Calculated properties

Ag3Mg2TaO6 in C2/m by r2SCAN => unit-cell volume 308.6 Å³, number of formula units Z 2
Ag2CdGePo4 in I-4 by r2SCAN+rVV10 => cell volume (Z = 2) 556.6 Å³
CSi2O6 in C222 by PBEsol => conventional cell volume 211.1 Å³, number of formula units Z 2
La₂YMn₄Sn₄ in Immm by PET-OMat-S (machine-learned potential) (remark: not the ground state) => unit cell volume 516.2 Å³, number of atoms in the cell 22
6R-CaSi₂ in R-3m by PET-MAD-S 1.6 (machine-learned potential) => unit cell volume (hexagonal axes) 393.5 Å³, number of atoms in the cell 18
SnSi₂Ge₃ in P3m1 by LAK => unit cell volume 297.2 Å³, number of formula units Z 2, volume per atom 24.76 Å³
ZrHfSnSe₆ in P3m1 by rev-vdW-DF2 => volume of the conventional unit cell (Z = 1) 229.6 Å³
Fe2Pt3Pd3 in P4mm by EAM (force field) => cell volume (Z = 1) 111.1 Å³
Ca₁₀Sb₄O₃ in I4/mmm by r2SCAN+rVV10 => unit cell volume (Z = 2) 789.8 Å³
Rh3B2 in Imma by PBEsol => unit cell volume (Z = 4) 224.4 Å³
ScRuP in Pnma by r2SCAN => unit cell volume 180.4 Å³, number of atoms in the cell 12
Ti₅VCo₂ in P4/mmm by r2SCAN => conventional cell volume (Z = 1) 117.3 Å³